Formula & Space group & Method & Result \\
\hline
BaCa$_2$Sb$_2$ & P-3m1, No. 164 & PBEsol & volume of the unit cell (5 atoms) 188.1 Å³ \\
CdMg$_6$W$_3$Zn$_2$ & Fmmm, No. 69 & HSE06 & volume of the unit cell 829.2 Å³; number of formula units Z 4 \\
GeHf$_3$N & Cmcm, No. 63 & r2SCAN & volume of the unit cell 320.4 Å³; number of formula units Z 4 \\
C$_2$Hf$_3$MoN$_2$ & C2, No. 5 & PET-OMAD-S (machine-learned potential) & volume of the unit cell (Z = 2) 182.0 Å³ \\
LaNaP$_2$Se$_6$ & P-1, No. 2 & r2SCAN+rVV10 & volume of the unit cell (Z = 2) 526.0 Å³ \\
Co$_2$Ta & Cmmm, No. 65 & HSE12 & volume of the unit cell 147.3 Å³; number of atoms in the cell 12; volume per atom 12.27 Å³ \\
CCr$_2$ & I4/mcm, No. 140 & PBEsol & volume of the unit cell 105.0 Å³; number of atoms in the cell 12 \\
Al$_2$GaSr$_6$ & Immm, No. 71 & r2SCAN & volume of the unit cell (Z = 4) 1382 Å³ \\